ensemble Monte Carlo (on r²SCAN's valleys corrected by HSE06) run on Y2ScN3 (P-3m1, No. 164) (remark: with imaginary phonons left out, still rising where the simulation ends) finished: electron vd,max = 2.80 10⁷ cm/s
ensemble Monte Carlo (on r²SCAN's valleys corrected by HSE06, with an input set by hand) run on CaAu2O4 (I4_1/a, No. 88), bands: hse06, direction: fastest, kelvin: 300, field: 300, length: 50, mass: 1.0 (remark: with an input chosen by hand, still rising where the simulation ends) finished: electron vd,max = 0.71 10⁷ cm/s
ensemble Monte Carlo (on r²SCAN's valleys corrected by HSE06) run on Mg2TeSe (P6_3/mmc, No. 194), bands: hse06, direction: fastest, kelvin: 300, field: 100, length: 50 finished: electron vd,max = 1.42 10⁷ cm/s, field strength at which the electron drift velocity rises to 90% of its maximum = 91 kV/cm, field E_peak of maximum electron drift velocity = 120 kV/cm, percentage fall in electron velocity from its maximum on doubling the field = 25 %, electron drift velocity vd at E = 100 kV/cm = 1.36 10⁷ cm/s, average energy per electron in an electric field of 100 kV/cm = 0.210 eV